DFT results

formula; symmetry; case; method; remark; result
I-42d CuInSe2(101) on I-42d AgGaSe2(101); -; -; DFT-HSE06; not checked against measurements; "VBM of CuInSe2 relative to AgGaSe2 0.42 eV; CBM of CuInSe2 relative to AgGaSe2 -0.24 eV"
C16H17NO2S; P-1; -; r2SCAN+rVV10; -; "absolute value of the nuclear quadrupole coupling constant of sulfur 5.11 MHz; frequency of the uppermost S NQR line 2.62 MHz"
Ni4IrPt4; I4/mmm; -; DFT-r2SCAN; -; "principal EFG component V_zz at the Ni site 1.26 ×10²¹ V/m²; absolute value of the nuclear quadrupole coupling constant of nickel 4.92 MHz; frequency of the uppermost Ni NQR line 2.55 MHz"
Ti3NbC2N2; Pm; W substituting for Nb (next to 4 C and 2 N), 1 in 4; DFT-PBEsol; -; DOS near E_F (about ±0.4 eV) 0.350 states/eV per atom
C2H14F2Fe2N2O10S2; P-1; -; r2SCAN+U+rVV10; -; mean Bader basin volume V_Bader of F 13.7 Å3
chromium phosphide (CrP); Cmcm; -; DFT-PBEsol; without LO-TO splitting; highest-frequency Γ mode without LO–TO splitting 512 cm-1
Co8Ir; I4/mmm; -; DFT-r2SCAN; -; E_form 0.01 eV atom⁻¹
InLa2Pt2; Cmmm; -; DFT-r2SCAN; -; electronic density of states N(E_F) with SO coupling 0.61 per eV per atom